Simulation summary

ScSb2Se4Br (C2/m)
functional: GGA-PBEsol
electron effective mass: 0.26 m₀

rhombohedral FH4K5 (R-3m, No. 166)
functional: r2SCAN+D3(BJ)
electron effective mass: 0.56 m₀

orthorhombic RbPmF4 (rubidium promethium fluoride) (Pnma, No. 62)
functional: r²SCAN
electron effective mass: 0.64 m₀

orthorhombic AuNaS (gold sodium sulfide) (Cmcm, No. 63)
functional: GGA-PBEsol
remark: doubtful
electron effective mass: 0.45 m₀

BaMg3TiN4 (Cm)
functional: r²SCAN
electron effective mass: 1.50 m₀

orthorhombic CsNa2H3 (cesium sodium hydride) (Immm, No. 71)
functional: BLYP+SOC
electron effective mass: 0.54 m₀

trigonal KLiCu2Se2 (potassium lithium copper selenide) (P-3m1, No. 164)
functional: r²SCAN
electron effective mass: 0.15 m₀

triclinic C22H13BrO3 (P-1, No. 2)
functional: r2SCAN+rVV10
electron effective mass: 9.70 m₀

monoclinic PbTcI6 (lead technetium iodide) (C2/m, No. 12)
functional: r2SCAN+rVV10
electron effective mass: 6.30 m₀

monoclinic Fe2VSe4 (iron vanadium selenide) (C2/m, No. 12)
functional: HSE
electron effective mass: 0.38 m₀

delafossite AgInO2 (R-3m)
functional: GGA-PBEsol
remark: doubtful: the gap is so narrow that the bands may be inverted
electron effective mass: 0.30 m₀

monoclinic K2DyTmS4 (potassium dysprosium thulium sulfide) (P2/m, No. 10)
functional: r2SCAN+rVV10
electron effective mass: 0.56 m₀